crystal  space group  method  unit cell volume [Å³]  number of atoms in the cell  volume per atom [Å³]
TiWO<sub>2</sub> (titanium tungsten oxide)  Pmn2<sub>1</sub>  DFT (r2SCAN)  290.6  24  12.11